Calculated properties

DFT (r2SCAN) run on HoIrPtSi2 (P4/nmm) finished: volume of the unit cell (10 atoms) = 166.2 Å³, volume per atom = 16.62 Å³
DFT (r2SCAN) run on Hg4TeS3 (P-43m) finished: conventional cell volume (8 atoms) = 226.2 Å³
WC run on CuSbTe2 (R-3m) finished: volume of the conventional unit cell (hexagonal axes, 12 atoms) = 298.9 Å³
DFT (r2SCAN) run on Sn2CdPb2SeTe4 (Amm2) finished: cell volume (Z = 4) = 1270 Å³, volume per atom = 31.76 Å³
PET-OMAD-S (machine-learned potential) run on TaNb3Bi4 (Pmm2) finished: unit cell volume = 179.5 Å³, number of formula units Z = 1, volume per atom = 22.43 Å³
r2SCAN+rVV10 run on LaAl3Te6 (P21/c) finished: volume of the unit cell (Z = 4) = 1326 Å³
BLYP run on TiAg2F8 (P-3m1) finished: volume of the unit cell (Z = 1) = 168.3 Å³
vdW-DF3-opt1 run on ZnAg (P4/nmm) finished: cell volume V (Z = 2) = 61.54 Å³
r2SCAN+rVV10 run on Zr4NiGa (P4/mcc) finished: unit cell volume = 230.8 Å³, number of formula units Z = 2
r2SCAN+U run on LiMn10O20 (C2/c) finished: conventional cell volume (Z = 4) = 1342 Å³
PBE+U run on Ag6TiCr2F18 (P-3m1) finished: unit-cell volume = 405.0 Å³, number of formula units Z = 1
r2SCAN+rVV10 run on Li2UGeTe4 (P2/m) finished: cell volume (8 atoms) = 222.2 Å³
DFT (r2SCAN) run on Sc4B3Bi (P321) finished: unit cell volume (16 atoms) = 301.9 Å³
DFT (PBE) run on KMnF4 (R-3) finished: unit cell volume (hexagonal axes, Z = 9) = 884.5 Å³, volume per atom = 16.38 Å³
PET-OMAD-S (machine-learned potential) run on Nb6W (R-3) finished: unit cell volume (hexagonal axes) = 362.1 Å³, number of formula units Z = 3
DFT (PBE) run on SnGe (P63/mmc) finished: conventional cell volume = 100.6 Å³, number of formula units Z = 2